Computed values

TaNbPd₄ (space group Cmmm)
functional: DFT-HSE06
unit-cell volume: 188.8 Å³
number of formula units Z: 2

La3Ni2C6 (space group I4/mmm)
functional: PET-MAD-S 1.6 (machine-learned potential)
unit-cell volume: 321.1 Å³
number of formula units Z: 2